Ag₂MgSr in P6₃/mmc
functional: r2SCAN
conventional cell volume (Z = 2): 208.9 Å³
volume per atom: 26.11 Å³

Sn₆CuAu₅ in P3̄1m
functional: LDA
conventional cell volume: 257.9 Å³
number of formula units Z: 1

Al2SiTe in C2/m
functional: r2SCAN
conventional cell volume: 424.5 Å³
number of formula units Z: 4

ZrScP₂ in P4/mmm
functional: PBEsol
conventional cell volume: 71.91 Å³
number of formula units Z: 1

ordered Ba₀.₅Ca₀.₅NbO₃ in Imm2
functional: MACE-MPA-0 (machine-learned potential)
conventional cell volume (20 atoms): 270.8 Å³

Zr2Al3 in Fdd2
functional: r2SCAN
conventional cell volume: 744.8 Å³
number of formula units Z: 8

LaCaBa₂Si₂ in P4̄m2
functional: PBE
conventional cell volume (Z = 1): 207.8 Å³

Cu₃NiSc₄ in P4/mmm
functional: r2SCAN
conventional cell volume (Z = 1): 132.7 Å³

hexagonal Pd2Ge in P-62m
functional: r2SCAN+D3(BJ)-ATM
conventional cell volume (Z = 3): 134.0 Å³

Ga₄Ni₃ in P4/mmm
functional: PBE
conventional cell volume: 95.76 Å³
number of formula units Z: 1
volume per atom: 13.68 Å³

perovskite TaKO₃
functional: HSE06
conventional cell volume (5 atoms): 63.42 Å³

rock-salt SnSe in Fm-3m
functional: PBEsol
conventional cell volume (Z = 4): 216.4 Å³
volume per atom: 27.05 Å³

AlY₃O₆ in Cm
functional: PBE
conventional cell volume: 287.4 Å³
number of formula units Z: 2

CrHgF₆ in R3̄
functional: r2SCAN+U
conventional cell volume (hexagonal axes, Z = 3): 324.5 Å³
volume per atom: 13.52 Å³

cotunnite (PbCl2) in Pnma
functional: PBE
conventional cell volume (Z = 4): 338.5 Å³

CoNa₃K₃F₈ in R3̄m
functional: r2SCAN+U
conventional cell volume (hexagonal axes, Z = 3): 701.5 Å³
volume per atom: 15.59 Å³

Bi₃SbS₆ in Cm
functional: r2SCAN+rVV10
conventional cell volume: 530.4 Å³
number of formula units Z: 2
volume per atom: 26.52 Å³

ordered Sn₀.₂Si₀.₃Ge₀.₅ in I4̄m2
functional: vdW-DF
conventional cell volume: 533.5 Å³
number of atoms in the cell: 20

Sr2ZrTiO6 in I4/m
functional: PBEsol
conventional cell volume: 255.2 Å³
number of formula units Z: 2

layered perovskite Sr2MoO4 in I4/mmm
functional: HSE06
conventional cell volume: 193.8 Å³
number of formula units Z: 2
volume per atom: 13.85 Å³

ordered Mg₀.₅Zn₀.₅S in Pna2₁
functional: HSE06
conventional cell volume (16 atoms): 341.6 Å³

Se2PtS6 in C2/m
functional: PET-MAD-S 1.6+D3(BJ) (machine-learned potential)
conventional cell volume (Z = 2): 368.4 Å³
volume per atom: 20.47 Å³

CaP₂O₄ in I4/mmm
functional: SevenNet-0 (machine-learned potential)
conventional cell volume (Z = 2): 183.0 Å³

ScTiAs2 in C2/m
functional: PBEsol
conventional cell volume: 587.5 Å³
number of atoms in the cell: 32